Calculated properties

compound & space group & theory & result \\
\hline
SrAgAs & P63/mmc & DFT-LDA & volume of the unit cell (6 atoms) 139.7 Å³ \\
Y2GeO5 & C2/c & HSE06 hybrid DFT & volume of the unit cell 910.1 Å³; number of atoms in the cell 64; volume per atom 14.22 Å³ \\